First-principles data

r²SCAN with HSE06 band edges run on Mg2Cu/CdS(10-10) (remark: this method failed its lab check) finished: n-type Schottky barrier = -0.17 eV, p-type Schottky barrier = 2.33 eV
r2SCAN meta-GGA run on AuGaCr4S8 (F-43m, cubic) finished: mean combined spin moment of each Cr atom and the polarization it induces = 3 μB